DFT results

tetragonal ordered Sc0.75Ga0.25N [I4/mmm] (at 2.5 GPa) was studied in DFT (r2SCAN), where its lowest zone-centre optic mode frequency (negative when imaginary) equals 76.31 cm^-1.
Within DFT (PBEsol), 9R-BaRuO3 (-2.4% axial strain in the [11-20] direction) is found to have a lowest zone-centre optic mode frequency (negative when imaginary) of 52.98 cm^-1.
Within DFT (r2SCAN), rhombohedral NaRb2TlF6 [R-3] ((0001) in-plane biaxial strain of -1.5%) is found to have a lowest zone-centre optic mode frequency (negative when imaginary) of -35.72 cm^-1, a direction-averaged optical dielectric constant of 2.204, a long-wavelength index of refraction (isotropic average) of 1.485 and a linear birefringence (e-ray index minus o-ray index) of 0.002.
IrPt2Sn [P4/mmm] was studied in hybrid DFT (HSE06), where its lowest zone-centre optic mode frequency (negative when imaginary) equals 106.8 cm^-1.
Within DFT (PBEsol), Sc2In2Al3N7 [R3m] is found to have a lowest zone-centre optic mode frequency (negative when imaginary) of 73.18 cm^-1, a direction-averaged optical dielectric constant of 8.113, an orientation-averaged phonon thermal conductivity at 300 K of 9.229 W/(m·K), a lattice thermal conductivity κ_⊥ (normal to c) at 300 K of 10.42 W/(m·K), a κ_l,avg (300 K, no isotope scattering) of 9.235 W/(m·K) and a long-wavelength index of refraction (isotropic average) of 2.848.
tetragonal IrNiSi4 [P4/mmm] was studied in DFT (r2SCAN), where its lowest zone-centre optic mode frequency (negative when imaginary) equals 133.0 cm^-1.
Within DFT (r2SCAN), orthorhombic LaYO3 [Pnma] is found to have a lowest zone-centre optic mode frequency (negative when imaginary) of 64.33 cm^-1, a direction-averaged optical dielectric constant of 4.247 and a long-wavelength index of refraction (isotropic average) of 2.061.
monoclinic Sr6S5Se [C2/m] was studied in MACE-MPA-0 (machine-learned potential), where its lowest zone-centre optic mode frequency (negative when imaginary) equals 87.25 cm^-1.
Within PET-OMat-S (machine-learned potential), trigonal Ga3NPSb [P3m1] (under +1.5% shear between [0001] and [11-20]) is found to have a lowest zone-centre optic mode frequency (negative when imaginary) of 44.66 cm^-1.
monoclinic Pb2Zn2Se3Te [Pm] was studied in DFT (PBEsol), where its lowest zone-centre optic mode frequency (negative when imaginary) equals 30.57 cm^-1.
Within hybrid DFT (HSE06), Mo3Rh [Immm] is found to have a lowest zone-centre optic mode frequency (negative when imaginary) of 79.84 cm^-1.
tetragonal Ag2CdSiTe4 [I-42m] was studied in PET-OMAD-S+D3(BJ) (machine-learned potential), where its lowest zone-centre optic mode frequency (negative when imaginary) equals 29.31 cm^-1, its orientation-averaged phonon thermal conductivity at 300 K equals 0.645 W/(m·K), its lattice thermal conductivity κ_⊥ (normal to c) at 300 K equals 0.678 W/(m·K), its lattice thermal conductivity κ_L along c at 300 K equals 0.579 W/(m·K) and its κ_l,avg (300 K, no isotope scattering) equals 0.648 W/(m·K).
Within PET-OMAD-S (machine-learned potential), orthorhombic HfTaTi2N4 [Cmmm] is found to have a lowest zone-centre optic mode frequency (negative when imaginary) of -101.2 cm^-1.
tetragonal BaLuIn2 [P4/mmm] was studied in hybrid DFT (HSE06), where its lowest zone-centre optic mode frequency (negative when imaginary) equals 64.27 cm^-1.
ZrSe2 [R-3m] was studied in GFN1-xTB (tight binding) (remark: doubtful: it relaxed to a cell whose proportions differ from the given one's by over 8%), where its lowest zone-centre optic mode frequency (negative when imaginary) equals 19.75 cm^-1.
tetragonal VZn3Cu2 [P4/mmm] was studied in DFT (PBEsol), where its lowest zone-centre optic mode frequency (negative when imaginary) equals 95.19 cm^-1, its basal-plane resistivity due to electron-phonon scattering at 300 K equals 9.141 micro-ohm cm, its phonon-limited electrical resistivity ρ_c at 300 K equals 17.74 micro-ohm cm and its conduction-electron mean free path at 300 K equals 10.68 nm.
Within hybrid DFT (HSE06), trigonal Cd3Hg2ZnS6 [P3m1] is found to have a lowest zone-centre optic mode frequency (negative when imaginary) of 23.49 cm^-1.
Within MACE-MPA-0 (machine-learned potential), Zr2VFe3 [P63/mmc] is found to have a lowest zone-centre optic mode frequency (negative when imaginary) of 67.61 cm^-1.
Within DFT (PBEsol), RbK2ReO4 [I-4] is found to have a lowest zone-centre optic mode frequency (negative when imaginary) of 74.28 cm^-1, a direction-averaged optical dielectric constant of 3.163, a long-wavelength index of refraction (isotropic average) of 1.779 and a linear birefringence (e-ray index minus o-ray index) of -0.061.
Within DFT (r2SCAN), trigonal ZnO [P3m1] is found to have a lowest zone-centre optic mode frequency (negative when imaginary) of 56.53 cm^-1.
tetragonal Y2AgCu [P4/mmm] was studied in PET-MAD-S 1.6 (machine-learned potential), where its lowest zone-centre optic mode frequency (negative when imaginary) equals 52.46 cm^-1.
orthorhombic NiGe (uniaxial ε_[001] = +2%, ε_⊥ = 0) was studied in hybrid DFT (HSE06), where its lowest zone-centre optic mode frequency (negative when imaginary) equals 104.8 cm^-1.
MnP-type PtGe (+1.5% biaxial strain parallel to (100), zero out-of-plane strain) was studied in DFT (PBEsol), where its lowest zone-centre optic mode frequency (negative when imaginary) equals 39.78 cm^-1.
tetragonal Zr8Pt2AgAu [I4/mmm] ((100) in-plane biaxial strain of -1.6%) was studied in MACE-MPA-0 (machine-learned potential), where its lowest zone-centre optic mode frequency (negative when imaginary) equals 40.93 cm^-1.
rhombohedral Zr3N2 [R-3m] (at 4.5 GPa) was studied in PET-OMat-S (machine-learned potential), where its lowest zone-centre optic mode frequency (negative when imaginary) equals 112.1 cm^-1.
tetragonal Co2PdSi2 [P4/mbm] was studied in MACE-MPA-0 (machine-learned potential), where its lowest zone-centre optic mode frequency (negative when imaginary) equals 56.88 cm^-1.
Within DFT (r2SCAN), tetragonal Tl2ZnF4 [I4/mmm] is found to have a lowest zone-centre optic mode frequency (negative when imaginary) of 35.49 cm^-1, a direction-averaged optical dielectric constant of 3.398, a long-wavelength index of refraction (isotropic average) of 1.843 and a linear birefringence (e-ray index minus o-ray index) of -0.011.
tetragonal MgAlGaSnAs4 [I-4] was studied in PBEsol+D3(BJ), where its lowest zone-centre optic mode frequency (negative when imaginary) equals 62.14 cm^-1.
Ag2AlBS4 [I-4] (-0.75% biaxial strain in the (001) plane) was studied in DFT (r2SCAN), where its lowest zone-centre optic mode frequency (negative when imaginary) equals 37.63 cm^-1, its direction-averaged optical dielectric constant equals 6.074, its long-wavelength index of refraction (isotropic average) equals 2.465 and its linear birefringence (e-ray index minus o-ray index) equals -0.088.
Within DFT (r2SCAN), monoclinic K3NaTe4O10 [Pm] is found to have a lowest zone-centre optic mode frequency (negative when imaginary) of -115.0 cm^-1, a direction-averaged optical dielectric constant of 2.913 and a long-wavelength index of refraction (isotropic average) of 1.707.
Within DFT (PBEsol), hexagonal La2PtPdP2 [P-6m2] (+2% biaxial strain parallel to (0001), zero out-of-plane strain) is found to have a lowest zone-centre optic mode frequency (negative when imaginary) of 57.27 cm^-1.
Within DFT (PBEsol), RhBi2 [C2/m] is found to have a lowest zone-centre optic mode frequency (negative when imaginary) of 58.83 cm^-1.